DFT results

Sc2ZrFe (space group Imm2) was studied in DFT (r2SCAN), where its electrons per atom (filled shells, Sc 3d) equals 1.8, its band centre from the Fermi level (filled shells, Sc 3d) equals -1.26 eV, its electrons per atom (filled shells, Zr 4d) equals 3.4, its band centre from the Fermi level (filled shells, Zr 4d) equals -1.50 eV, its electrons per atom (filled shells, Fe 3d) equals 7.0 and its band centre from the Fermi level (filled shells, Fe 3d) equals -1.61 eV. Within DFT (r2SCAN), MgHgSnS4 (space group Imma) is found to have an electrons per atom (filled shells, Hg 5d) of 9.9, a band centre from the valence band top (filled shells, Hg 5d) of -6.02 eV, an electrons per atom (filled shells, Sn 5s) of 1.2, a band centre from the valence band top (filled shells, Sn 5s) of -7.70 eV, an electrons per atom (filled shells, Sn 5p) of 2.0 and an electrons per atom (filled shells, S 3p) of 4.9. CeNi3 (space group P63/mmc) was studied in DFT (r2SCAN), where its electrons per atom (filled shells, Ce 5d) equals 2.8, its band centre from the Fermi level (filled shells, Ce 5d) equals -2.92 eV, its electrons per atom (filled shells, Ce 4f) equals 1.1, its band centre from the Fermi level (filled shells, Ce 4f) equals -1.22 eV, its electrons per atom (filled shells, Ni 3d) equals 8.8 and its band centre from the Fermi level (filled shells, Ni 3d) equals -2.07 eV. Within DFT (r2SCAN), Ti2TaNi2Al5 (space group P4/mbm) is found to have an electrons per atom (filled shells, Ti 3d) of 2.8, a band centre from the Fermi level (filled shells, Ti 3d) of -1.99 eV, an electrons per atom (filled shells, Ta 5d) of 4.4, a band centre from the Fermi level (filled shells, Ta 5d) of -2.35 eV, an electrons per atom (filled shells, Ni 3d) of 8.9 and a band centre from the Fermi level (filled shells, Ni 3d) of -2.82 eV. Ba2YbSeO6 (space group Fm-3m) was studied in DFT (r2SCAN), where its electrons per atom (filled shells, Ba 5p) equals 5.9, its band centre from the valence band top (filled shells, Ba 5p) equals -12.19 eV, its electrons per atom (filled shells, Yb 5d) equals 1.2, its band centre from the valence band top (filled shells, Yb 5d) equals -3.97 eV, its electrons per atom (filled shells, Yb 4f) equals 13.2 and its band centre from the valence band top (filled shells, Yb 4f) equals -1.59 eV. BaY2In2 (space group P4/mbm) was studied in DFT (r2SCAN), where its electrons per atom (filled shells, In 5p) equals 2.6 and its band centre from the Fermi level (filled shells, In 5p) equals -1.64 eV. Li2MgSi (space group P-43m) was studied in DFT (r2SCAN), where its electrons per atom (filled shells, Si 3p) equals 4.4 and its band centre from the valence band top (filled shells, Si 3p) equals -2.25 eV. AlP2O6F (space group C2/c) was studied in DFT (r2SCAN), where its electrons per atom (filled shells, F 2p) equals 5.7 and its band centre from the valence band top (filled shells, F 2p) equals -1.44 eV. Ti2FeGa (space group P4/mmm) was studied in DFT (r2SCAN), where its electrons per atom (filled shells, Ti 3d) equals 2.9, its band centre from the Fermi level (filled shells, Ti 3d) equals -2.06 eV, its electrons per atom (filled shells, Fe 3d) equals 6.8, its band centre from the Fermi level (filled shells, Fe 3d) equals -2.30 eV, its electrons per atom (filled shells, Ga 4s) equals 1.2 and its band centre from the Fermi level (filled shells, Ga 4s) equals -7.12 eV. Within DFT (r2SCAN), Ni5CuGe2 (space group Pbam) is found to have an electrons per atom (filled shells, Ni 3d) of 8.9, a band centre from the Fermi level (filled shells, Ni 3d) of -2.17 eV, an electrons per atom (filled shells, Cu 3d) of 9.7, a band centre from the Fermi level (filled shells, Cu 3d) of -3.58 eV, an electrons per atom (filled shells, Ge 4s) of 1.5 and a band centre from the Fermi level (filled shells, Ge 4s) of -10.01 eV. Within DFT (r2SCAN), Tb3Cu4Ge4 (space group Immm) is found to have an electrons per atom (filled shells, Ge 4p) of 3.2 and a band centre from the Fermi level (filled shells, Ge 4p) of -2.88 eV. C19H18O3 (space group P-1) was studied in r2SCAN+rVV10, where its electrons per atom (filled shells, C 2p) equals 2.8, its band centre from the valence band top (filled shells, C 2p) equals -5.05 eV, its electrons per atom (filled shells, H 1s) equals 0.7, its band centre from the valence band top (filled shells, H 1s) equals -5.70 eV, its electrons per atom (filled shells, O 2p) equals 4.3 and its band centre from the valence band top (filled shells, O 2p) equals -4.43 eV. Within DFT (r2SCAN), Mg5Pd6Al (space group Immm) is found to have an electrons per atom (filled shells, Pd 4d) of 9.6, a band centre from the Fermi level (filled shells, Pd 4d) of -3.38 eV, an electrons per atom (filled shells, Al 3p) of 2.6 and a band centre from the Fermi level (filled shells, Al 3p) of -3.42 eV. Within DFT (r2SCAN), NiRuAs4 (space group P2/m) is found to have an electrons per atom (filled shells, As 4p) of 3.4 and a band centre from the Fermi level (filled shells, As 4p) of -3.99 eV. Within r2SCAN+rVV10, Ca5Sb3F (space group I4/mcm) is found to have an electrons per atom (filled shells, Sb 5s) of 1.8, a band centre from the valence band top (filled shells, Sb 5s) of -8.88 eV, an electrons per atom (filled shells, Sb 5p) of 4.9, a band centre from the valence band top (filled shells, Sb 5p) of -2.01 eV, an electrons per atom (filled shells, F 2p) of 5.8 and a band centre from the valence band top (filled shells, F 2p) of -7.95 eV. Within DFT (r2SCAN), Ca3Pd2Ge3 (space group Cmcm) is found to have an electrons per atom (filled shells, Pd 4d) of 9.4, a band centre from the Fermi level (filled shells, Pd 4d) of -3.27 eV, an electrons per atom (filled shells, Ge 4s) of 1.6, a band centre from the Fermi level (filled shells, Ge 4s) of -8.31 eV, an electrons per atom (filled shells, Ge 4p) of 3.4 and a band centre from the Fermi level (filled shells, Ge 4p) of -2.26 eV.